Simulation summary

SnGdGe in Cmcm | DFT (r2SCAN) | states at Fermi level with spin-orbit coupling: 0.43 per eV per atom